Calculated properties

* P63/mmc Ti2AlN(0001) on F-43m GaP(111)B: r²SCAN+rVV10 with HSE06 band edges (remark: this method failed a lab check: a barrier's change between two metals on one substrate) ΦBn 1.20 eV, ΦBp 1.02 eV
* tetragonal CuAl2(110) contact to cubic CdS(110): r²SCAN+rVV10 with HSE06 band edges (remark: this method failed a lab check: a barrier's change between two metals on one substrate) ΦBn 0.42 eV, ΦBp 1.69 eV
* cubic Laves phase PrMg2(111) contact to hexagonal GaN(10-10): r²SCAN+rVV10 with HSE06 band edges (remark: this method failed a lab check: a barrier's change between two metals on one substrate; 4f levels left out) ΦBn 0.622 eV, ΦBp 2.58 eV
* TiN(110)/monolayer GeS junction: r²SCAN+rVV10 with HSE06 band edges (remark: the sheet didn't stay whole; this method failed a lab check: a barrier's change between two contacts, against spectra) ΦBn 1.409 eV, ΦBp 0.99 eV
* Si(111)/ZrSi interface, with interfacial S: r²SCAN with HSE06 band edges (remark: this method failed its lab check) ΦBn 0.40 eV, ΦBp 0.72 eV
* HfN on CdTe(001): r²SCAN with HSE06 band edges (remark: this method failed a lab check: a barrier's change between two contacts on one III–V crystal; this method failed a lab check: a barrier's change between two nitrides or other such compounds on Si or Ge) ΦBn 0.36 eV, ΦBp 0.88 eV
* cubic RuAl(111) contact to trigonal HfS2(0001): r²SCAN+rVV10 with HSE06 band edges (remark: this method failed a lab check: a barrier's change between two metals on one substrate) ΦBn 0.254 eV, ΦBp 1.59 eV
* Ge(111)/YIn3 interface: r²SCAN with HSE06 band edges (remark: this method failed its lab check) ΦBn 0.35 eV, ΦBp 0.30 eV
* Pd(001)/NaF(110) (rock salt structure): r²SCAN+rVV10 with HSE06 band edges ΦBn 3.87 eV
* BP(001)/Pt2Si interface: r²SCAN with HSE06 band edges (remark: this method failed a lab check: a barrier's change between two contacts on one III–V crystal; this method failed a lab check: a barrier's change between two nitrides or other such compounds on Si or Ge) ΦBn 1.37 eV, ΦBp 0.58 eV
* Mg(0001)/monolayer GaS junction: r²SCAN+rVV10 with HSE06 band edges (remark: this method failed a lab check: a barrier's change between two contacts, against spectra) ΦBn 0.432 eV, ΦBp 2.84 eV
* Cmcm SrSn(001) on Fm-3m Rb2S(111), fit 2: r²SCAN+rVV10 with HSE06 band edges (remark: this method failed a lab check: a barrier's change between two metals on one substrate) ΦBn 0.803 eV, ΦBp 2.16 eV
* CsCl-type YAg(110) contact to trigonal CaCd2Sb2(0001): r²SCAN+rVV10 with HSE06 band edges (remark: this method failed a lab check: a barrier's change between two metals on one substrate) ΦBn 0.47 eV, ΦBp 0.11 eV
* orthorhombic Cu3Sn(100) contact to orthorhombic Gd3GaO6(110): r²SCAN+rVV10 with HSE06 band edges (remark: this method failed a lab check: a barrier's change between two metals on one substrate; 4f levels left out) ΦBn 2.25 eV, ΦBp 3.08 eV
* 4H-SiC(0001)/Ag3Sn interface: r²SCAN with HSE06 band edges (remark: this method failed its lab check) ΦBn 1.35 eV, ΦBp 1.79 eV
* Au(111)/ZnO(10−10) (wurtzite structure): r²SCAN+rVV10 with HSE06 band edges ΦBn 0.68 eV [measured: Au on ZnO: Schottky barrier for electrons 0.67 eV (chemically cleaned, air-exposed, C-V)]